DFT results

[DFT (PBEsol)] orthorhombic PdPtNi₂ (Pmmm): total magnetic moment = 2.16 μB/formula unit
[HSE06 hybrid DFT] BaFe2O4 (Cmc21): total magnetic moment = 0.00 μB/formula unit
[r2SCAN+rVV10] orthorhombic HgSr₂As₂ (Pmmn): total magnetic moment = 0.00 μB/formula unit
[HSE06 hybrid DFT] trigonal CrCoRbF₆ (P312) (remark: another spin order may be lower): total magnetic moment = 6.00 μB/formula unit
[r2SCAN meta-GGA] Mg2Cr2P2BrCl (Cmm2) (remark: another spin order may be lower): total magnetic moment = 8.0 μB/formula unit
[r2SCAN meta-GGA] monoclinic TiSc₂Se₄ (C2/m): total magnetic moment = 0.00 μB/formula unit
[r2SCAN meta-GGA] trigonal ScIO₇Se (P3): total magnetic moment = 0.00 μB/formula unit
[r2SCAN+rVV10] monoclinic C₇Cl₅F₃ (Cm): total magnetic moment = 0.00 μB/formula unit
[r2SCAN meta-GGA] HfZrRuPtSb2 (Pmm2): total magnetic moment = 0.00 μB/formula unit
[LAK] tetragonal Ga₂Ti₂La (I4/mmm) (remark: another spin order may be lower): total magnetic moment = 2.36 μB/formula unit
[r2SCAN meta-GGA] monoclinic In₃Fe₂La₃ (C2/m): total magnetic moment = 0.00 μB/formula unit
[r2SCAN0] alpha-strontium metasilicate: total magnetic moment = 0.00 μB/formula unit
[r2SCAN+rVV10] zincblende lithium fluoride: total magnetic moment = 0.00 μB/formula unit
[r2SCAN+rVV10] triclinic Si₃As₂S₃ (P1): total magnetic moment = 0.00 μB/formula unit
[r2SCAN meta-GGA] rhombohedral chromium(III) sulphate (Cr₂(SO₄)₃) (R3̄): total magnetic moment = 6.00 μB/formula unit
[DFT (PBE)] orthorhombic VTi₂HfS₈ (Pmmm) (remark: another spin order may be lower): total magnetic moment = 0.93 μB/formula unit
[r2SCAN meta-GGA] monoclinic Ti₂Fe₂Sr₄O₁₁ (Cc): total magnetic moment = 0.00 μB/formula unit
[optB88-vdW] tetragonal PtCu₄Fe₅ (P4/mmm) (remark: another spin order may be lower): total magnetic moment = 13.44 μB/formula unit
[DFT-LDA] monoclinic FeNi₃ (C2/m): total magnetic moment = 4.49 μB/formula unit
[HSE06 hybrid DFT] CuScW2O8 (C2/c): total magnetic moment = 0.00 μB/formula unit
[r2SCAN meta-GGA] SiTe2 (Ibam): total magnetic moment = 0.00 μB/formula unit
[r2SCAN meta-GGA] LaFe12B6 (R-3m): total magnetic moment = 25.77 μB/formula unit
[r2SCAN meta-GGA] orthorhombic BeNi₂Ge₂ (Pnma): total magnetic moment = 0.00 μB/formula unit
[rVV10] hexagonal Ga₃Ce₃Ge₂O₁₀S₃ (P6̄2c): total magnetic moment = 2.99 μB/formula unit